Computed values

- Fe–W–B metallic glass (71 at.% Fe, 5 at.% W and 24 at.% B): DFT-r2SCAN (remark: a learned potential made the glass) vibrational entropy S_vib at room temperature 2.87 k_B per atom, zero point energy EZP 51.9 meV atom⁻¹
- a-La0.5Nb0.37Ta0.13Ox: r²SCAN+rVV10 (remark: a learned potential made the glass) vibrational entropy S_vib at room temperature 2.72 k_B per atom, zero point energy EZP 62.9 meV atom⁻¹
- a-Al-Si-O-N (cation ratio Al:Si = 70:30, N/(N+O) = 0.5): r²SCAN+rVV10 (remark: a learned potential made the glass) vibrational entropy S_vib at room temperature 1.46 k_B per atom, zero point energy EZP 98.0 meV atom⁻¹
- a-Si0.58Al0.32B0.1Ox: r²SCAN+rVV10 (remark: a learned potential made the glass) vibrational entropy S_vib at room temperature 1.68 k_B per atom, zero point energy EZP 103 meV atom⁻¹
- a-Sn0.72Al0.28Ox: r²SCAN+rVV10 (remark: a learned potential made the glass) vibrational entropy S_vib at room temperature 2.14 k_B per atom, zero point energy EZP 74.5 meV atom⁻¹
- amorphous Ge32As12Se28Te28: r²SCAN+rVV10 (remark: a learned potential made the glass) vibrational entropy S_vib at room temperature 5.11 k_B per atom, zero point energy EZP 24.9 meV atom⁻¹
- a-GaZrOx (Ga:Zr = 83:17): r²SCAN+rVV10 (remark: a learned potential made the glass) vibrational entropy S_vib at room temperature 2.29 k_B per atom, zero point energy EZP 70.6 meV atom⁻¹
- amorphous Al38Zr35Si27 oxide: r²SCAN+rVV10 (remark: a learned potential made the glass) vibrational entropy S_vib at room temperature 1.88 k_B per atom, zero point energy EZP 86.4 meV atom⁻¹
- a-Si0.42Al0.34Sr0.24Ox: r²SCAN+rVV10 (remark: a learned potential made the glass) vibrational entropy S_vib at room temperature 2.02 k_B per atom, zero point energy EZP 89.4 meV atom⁻¹
- Fe–W–B metallic glass (78 at.% Fe, 10 at.% W and 12 at.% B): DFT-r2SCAN (remark: a learned potential made the glass) vibrational entropy S_vib at room temperature 3.30 k_B per atom, zero point energy EZP 43.5 meV atom⁻¹
- a-Hf0.53La0.19Y0.19Si0.09Ox: r²SCAN+rVV10 (remark: a learned potential made the glass) vibrational entropy S_vib at room temperature 2.55 k_B per atom, zero point energy EZP 66.0 meV atom⁻¹
- a-Al0.32Zn0.25P0.23B0.2Ox: r²SCAN+rVV10 (remark: a learned potential made the glass) vibrational entropy S_vib at room temperature 1.90 k_B per atom, zero point energy EZP 97.8 meV atom⁻¹
- a-Al0.65Hf0.35Ox: r²SCAN+rVV10 (remark: a learned potential made the glass) vibrational entropy S_vib at room temperature 1.91 k_B per atom, zero point energy EZP 81.8 meV atom⁻¹
- a-Al-Hf-O-N (cation ratio Al:Hf = 55:45, N/(N+O) = 0.46): r²SCAN+rVV10 (remark: a learned potential made the glass) vibrational entropy S_vib at room temperature 2.01 k_B per atom, zero point energy EZP 80.3 meV atom⁻¹
- a-Zn0.42Ga0.29Ge0.29Ox: r²SCAN+rVV10 (remark: a learned potential made the glass) vibrational entropy S_vib at room temperature 2.47 k_B per atom, zero point energy EZP 69.3 meV atom⁻¹
- a-InSiGeOx (In:Si:Ge = 77:17:6): r²SCAN+rVV10 (remark: a learned potential made the glass) vibrational entropy S_vib at room temperature 2.50 k_B per atom, zero point energy EZP 69.7 meV atom⁻¹
- amorphous Hf-doped ZrO2 (20 cation % Hf): r²SCAN+rVV10 (remark: a learned potential made the glass) vibrational entropy S_vib at room temperature 2.31 k_B per atom, zero point energy EZP 67.8 meV atom⁻¹
- amorphous Si57Ca43 oxide: r²SCAN+rVV10 (remark: a learned potential made the glass) vibrational entropy S_vib at room temperature 2.04 k_B per atom, zero point energy EZP 87.7 meV atom⁻¹
- a-Si:H (21 at.% H, ρ = 2.302 g/cm³): r²SCAN+rVV10 (remark: a learned potential made the glass) vibrational entropy S_vib at room temperature 2.10 k_B per atom, zero point energy EZP 91.1 meV atom⁻¹
- a-C:H (9 at.% H, ρ = 2.639 g/cm³): r²SCAN+rVV10 (remark: a learned potential made the glass) vibrational entropy S_vib at room temperature 0.529 k_B per atom, zero point energy EZP 182 meV atom⁻¹
- a-Al0.32B0.31Si0.25Zr0.12Ox: r²SCAN+rVV10 (remark: a learned potential made the glass) vibrational entropy S_vib at room temperature 1.74 k_B per atom, zero point energy EZP 103 meV atom⁻¹
- a-Zn0.64Sn0.31Ga0.05Ox: r²SCAN+rVV10 (remark: a learned potential made the glass) vibrational entropy S_vib at room temperature 2.62 k_B per atom, zero point energy EZP 62.4 meV atom⁻¹
- a-Si–C–O–H (31 at.% Si, 53 at.% C, 10 at.% O and 6 at.% H, ρ = 2.655 g/cm³): r²SCAN+rVV10 (remark: a learned potential made the glass) vibrational entropy S_vib at room temperature 1.137 k_B per atom, zero point energy EZP 129 meV atom⁻¹
- a-Si0.5Al0.4Ti0.1Ox: r²SCAN+rVV10 (remark: a learned potential made the glass) vibrational entropy S_vib at room temperature 1.72 k_B per atom, zero point energy EZP 96.6 meV atom⁻¹
- a-In0.42Sn0.27Ge0.18Zr0.13Ox: r²SCAN+rVV10 (remark: a learned potential made the glass) vibrational entropy S_vib at room temperature 2.47 k_B per atom, zero point energy EZP 67.4 meV atom⁻¹
- amorphous Si78Ge12Al10 oxide: r²SCAN+rVV10 (remark: a learned potential made the glass) vibrational entropy S_vib at room temperature 1.77 k_B per atom, zero point energy EZP 101 meV atom⁻¹
- a-Si–N–O (65 at.% Si, 30 at.% N and 5 at.% O, ρ = 2.504 g/cm³): r²SCAN+rVV10 (remark: a learned potential made the glass) vibrational entropy S_vib at room temperature 1.77 k_B per atom, zero point energy EZP 86.5 meV atom⁻¹
- a-Si0.71B0.29:H (38 at.% H, ρ = 1.761 g/cm³): r²SCAN+rVV10 (remark: a learned potential made the glass; the alloy has partly unmixed) vibrational entropy S_vib at room temperature 1.60 k_B per atom, zero point energy EZP 133 meV atom⁻¹
- a-Ge–Si–Te–Se (5 at.% Ge, 15 at.% Si, 45 at.% Te and 35 at.% Se): r²SCAN+rVV10 (remark: a learned potential made the glass; the alloy has partly unmixed) vibrational entropy S_vib at room temperature 5.17 k_B per atom, zero point energy EZP 27.9 meV atom⁻¹
- amorphous Hf90Al5La5 oxide: r²SCAN+rVV10 (remark: a learned potential made the glass) vibrational entropy S_vib at room temperature 2.44 k_B per atom, zero point energy EZP 67.7 meV atom⁻¹
- amorphous In81Sn11Zn8 oxide: r²SCAN+rVV10 (remark: a learned potential made the glass) vibrational entropy S_vib at room temperature 2.68 k_B per atom, zero point energy EZP 60.5 meV atom⁻¹
- a-Si3C2 (ρ = 2.644 g/cm³): r²SCAN+rVV10 (remark: a learned potential made the glass) vibrational entropy S_vib at room temperature 1.53 k_B per atom, zero point energy EZP 89.6 meV atom⁻¹